Simulation summary

Y2PdCu4Ga3 (No. 115) by r²SCAN => energy above the ground-state hull 76 meV/atom, atomisation energy per atom 4.10 eV atom⁻¹, density of states at the Fermi energy 0.54 per eV per atom, Sommerfeld constant without mass enhancement 12.8 mJ/(mol K²), volumetric mass density 7.37 g/cm^3
rock-salt ScP by r²SCAN => isotropically averaged linear thermal expansion coefficient (TEC) at 300 K 9.273 ppm/K, thermodynamic Grüneisen parameter γ_th at 300 K 1.460, constant-pressure heat capacity at 300 K 44.60 J/(mol K), entropy S at T = 298.15 K 46.22 J/(mol K)